DFT results

Crystal	Symmetry	System	Theory	Remark	Magnetic moment [μB per atom]
Cu8Cd15In8BPS31	P1	-	r2SCANh	-	0.00
Fe2Ni5Pt4	C2/m	-	r²SCAN	-	1.05
SrCrTeO6	C2	-	r2SCAN+U	-	0.00
CoIr4Al5	P4/mmm	-	r²SCAN	-	0.00
Ti2CuIn	P4/mmm	-	r2SCAN+rVV10	-	0.00
Hf3O4H4	Pmmn	-	r²SCAN	-	0.00
chalcopyrite manganese germanium diphosphide	-	-	GGA-PBE	in its own antiferromagnetic order	0.00
In4As2Se3	P-6m2	-	r2SCAN+rVV10	-	0.00
Ti2CrIr	Fm-3m	-	SOGGA11	-	0.00
Mn2PtGe	P4/mmm	[100] axis strained uniaxially by -3.6%	SCAN	-	1.98
AcMnTeO6	P312	-	HSE	-	0.44
B2 IrGa	-	-	r²SCAN	-	0.00
lithium chromate(V)	Pc	-	r2SCAN+U	-	0.12
BiAlTeO6	P-31c	-	r²SCAN	-	0.00
RbCaCoBr5	C2/c	-	r2SCAN+U+rVV10	-	0.00
Ca2RuN2	C2/m	-	r²SCAN	-	0.00